At the r2SCAN meta-GGA level, Sc3RuPt2Ge3 (space group Amm2) shows an Im ε_inter at ħω = 0.5 eV of 32, an Im ε_inter at ħω = 0.75 eV of 26, an Im ε_inter at ħω = 1 eV of 22, an Im ε_inter at ħω = 1.25 eV of 19, an Im ε_inter at ħω = 1.5 eV of 16 and an Im ε_inter at ħω = 2 eV of 15.